Compound & Symmetry & Functional & NN Cu–S separation [angstrom] & NN Cr–S separation [angstrom] & NN Ti–S separation [angstrom] \\
\hline
CuCrTiS$_4$ & Ima2 & DFT-r2SCAN & 2.25 & 2.41 & 2.42 \\